According to r2SCAN, hexagonal Sr$_{2}$NiAuAs$_{2}$ [P$\bar{6}$m2, No. 187] has a 11 component of the elastic stiffness tensor in Voigt notation of 142 GPa, a 12 component of the elastic stiffness tensor in Voigt notation of 68.4 GPa, a 13 component of the elastic stiffness tensor in Voigt notation of 31.9 GPa, a 33 component of the elastic stiffness tensor in Voigt notation of 90.5 GPa and a 44 component of the elastic stiffness tensor in Voigt notation of 30.7 GPa.